Calculated properties

Compound & Symmetry & Method & Result \\
\hline
Er₄Ni₉In₁₃ & P6̄m2, No. 187 & PBE & unit cell volume 507.5 Å³; number of formula units Z 1; volume per atom 19.52 Å³ \\
FePtNi & P3m1, No. 156 & PBE & unit cell volume 39.42 Å³; number of atoms in the cell 3 \\
TiMnO₃-II & - & PBEsol & conventional cell volume (hexagonal axes) 313.9 Å³; number of formula units Z 6 \\
SnSeS & P2/m, No. 10 & rVV10 & volume of the conventional unit cell (Z = 2) 152.1 Å³ \\
cobalt antimony sulfide & Pca2₁, No. 29 & MS1 & cell volume (12 atoms) 198.7 Å³ \\
La₂Bi & I4/mmm, No. 139 & MACE-MPA-0 (machine-learned potential) & unit cell volume 413.1 Å³; number of atoms in the cell 12; volume per atom 34.43 Å³ \\
Nb₂TiVO₈ & Pmmm, No. 47 & PBEsol & unit cell volume 131.3 Å³; number of formula units Z 1 \\
LiTaCoAl & F4̄3m, No. 216 & HSE06 & volume of the unit cell (16 atoms) 203.3 Å³ \\
Rh₄Be₇ & P6̄m2, No. 187 & r2SCAN & unit cell volume 112.3 Å³; number of atoms in the cell 11 \\
LaSb₅O₁₂ & R3̄m, No. 166 & r2SCAN & unit cell volume (hexagonal axes, 54 atoms) 765.2 Å³ \\
Al & Fm-3m & WC & unit cell volume (4 atoms) 64.44 Å³ \\
Ta₅Ag & Cmmm, No. 65 & r2SCAN & unit cell volume (Z = 10) 1079 Å³; volume per atom 17.99 Å³ \\